Calculated properties

1. chalcopyrite GaInP<sub>2</sub>, point defect P<sub>In</sub>, in the growth limit that most favours this defect: r2SCAN with HSE06 band edges defect formation energy at the valence band maximum (q = +2) 0.19 eV, defect formation energy at the valence band maximum (q = +1) 0.94 eV, defect formation energy at the valence band maximum (q = 0) 2.04 eV, defect formation energy at the valence band maximum (q = -1) 3.70 eV, defect formation energy at the valence band maximum (q = -2) 5.76 eV
2. YAl7N8 (Cm), N vacancy, site 2a at 0.7 0 0.01, in the growth that favours it most: r2SCAN with HSE06 band edges (remark: further charges may be stable) defect formation energy at the valence band maximum (q = -3) 16.89 eV
3. orthorhombic GaLaO<sub>3</sub>, point defect Cl<sub>O</sub>, Wyckoff position 4c at (-0.01, 0.25, 0.93), growth conditions giving the defect its lowest formation energy: r2SCAN with HSE06 band edges (remark: further charges may be stable) defect formation energy at the valence band maximum (q = +1) -0.10 eV
4. Bi<sub>2</sub>Se<sub>3</sub>O<sub>9</sub> (P2<sub>1</sub>/c), point defect H<sub>i</sub>, in the growth limit that most favours this defect: r2SCAN with HSE06 band edges defect formation energy at the valence band maximum (q = +1) -1.62 eV, defect formation energy at the valence band maximum (q = 0) 1.76 eV, defect formation energy at the valence band maximum (q = -1) 4.33 eV
5. MgCd4Se5 (I-4), In on Cd's site, in the growth that favours it most: r2SCAN+rVV10 with HSE06 band edges defect formation energy at the valence band maximum (q = +1) -1.38 eV, defect formation energy at the valence band maximum (q = 0) 0.53 eV
6. PdBaTeO<sub>6</sub> (P312), point defect K<sub>Ba</sub>, chemical potentials set by the host's decomposition products: r2SCAN with HSE06 band edges (remark: further charges may be stable) defect formation energy at the valence band maximum (q = 0) 1.81 eV, defect formation energy at the valence band maximum (q = -1) 2.44 eV
7. MgAgYF<sub>6</sub> (P4<sub>2</sub>nm), point defect Y<sub>Mg</sub>, in the growth limit that most favours this defect: r2SCAN with HSE06 band edges defect formation energy at the valence band maximum (q = +1) -0.27 eV, defect formation energy at the valence band maximum (q = 0) 3.58 eV, defect formation energy at the valence band maximum (q = -1) 6.74 eV
8. SmNaSe<sub>2</sub> (R-3m), point defect Sm<sub>Na</sub>, in the growth limit that most favours this defect: r2SCAN+rVV10 with HSE06 band edges (remark: further charges may be stable) defect formation energy at the valence band maximum (q = +2) -4.04 eV, defect formation energy at the valence band maximum (q = +1) -1.64 eV, defect formation energy at the valence band maximum (q = 0) 0.87 eV